First-principles data

monoclinic SrNi(CN)4·5H2O (C2/m) was studied in r2SCAN+rVV10, where its number of electrons in occupied 3d states per Ni atom equals 8.6, its occupied Ni 3d band center relative to the valence band maximum equals -1.76 eV, its number of electrons in occupied 2p states per C atom equals 2.5, its occupied C 2p band center relative to the valence band maximum equals -3.98 eV, its number of electrons in occupied 2p states per O atom equals 5.0 and its occupied O 2p band center relative to the valence band maximum equals -4.65 eV.